DFT results

Crystal & Symmetry & System & Theory & Remark & Result \\
\hline
orthorhombic Ru-Ir compound Ru₂Ir & Cmcm, orthorhombic & - & r²SCAN & - & bare Drude plasma energy 7.97 eV; unscreened plasma energy (minimum over polarisation directions) 6.89 eV; lowest plasmon energy 10.10 eV; solar absorptance of an opaque sample 28 %; fraction of daylight transmitted by a 10-nm-thick film 6 %; energy width ΔE of the hyperbolic window 0.00 eV \\
rhombohedral Sc-Co-Ru compound Sc₄Co₂Ru & R3̄m, rhombohedral & - & r²SCAN & With all its spins parallel, the crystal lies 3.9 meV per spin above this order in r2SCAN, which is far less than in the model. So its spins don't follow the model, and none of these values can be relied on & average local spin moment of cobalt inside atom-centered spheres 0.71 Bohr magnetons \\
orthorhombic LaOS & Cmce, orthorhombic & calculated at 300 K & r²SCAN & - & upper cut-off frequency enclosing 50% of the integrated spectral thermal conductivity κ(ω) 60 1/cm; upper cut-off frequency enclosing 90% of the integrated spectral thermal conductivity κ(ω) 274 1/cm \\
cubic MgRh₂O₄(100)/cubic NaBr(100) & - & - & r2SCAN+rVV10 & - & W_sep 0.983 J m⁻²; minimum distance across the interface d_min 2.22 angstrom; interface dipole Δ 1.42 eV \\
orthorhombic Sr-La-Zn compound Sr₂LaZn₃ & Cmmm, orthorhombic & - & r²SCAN & - & Im ε_inter at ħω = 3 eV 5.6; Im ε_inter at ħω = 5 eV 4.4 \\
A15 GeV₃ & - & - & GAM & - & frequency of the lowest Γ-point optical mode (negative values denote imaginary frequencies) 153.6 1/cm \\
tetragonal AsNdOZn & P4/nmm, tetragonal & - & HSE06 & - & intrinsic σ/τ at 900 K 0.00054 ×10¹⁸ per Ω m s \\
monoclinic hafnium tin sulfide (Hf₃Sn₂S₈) & C2/m, monoclinic & - & r²SCAN & - & electric field gradient V_zz at Sn -6.13 ×10²¹ V/m²; EFG asymmetry parameter η at the Sn site 0.52 \\
monoclinic Br₆FLi₄V & Cm, monoclinic & - & r2SCAN+U+rVV10 & - & maximum integrated spin magnetization within an atomic sphere 1.84 Bohr magnetons \\
hexagonal AsCl₅ (arsenic pentachloride) & P6₃/mmc, hexagonal & - & r²SCAN & doubtful: it includes the strain energy of another functional's geometry & formation energy per atom -0.57 eV/atom \\
A-type neodymium oxide & - & - & r²SCAN & - & effective hole mass parallel to the ab plane 2.6 m_0; hole effective mass along the c axis 1.2 m_0 \\
rhombohedral Sr-Pt-Al compound Sr₂PtAl & R3m, rhombohedral & - & MACE-MPA-0 (machine-learned potential) & without LO-TO splitting & highest optical phonon frequency at Γ 272 1/cm \\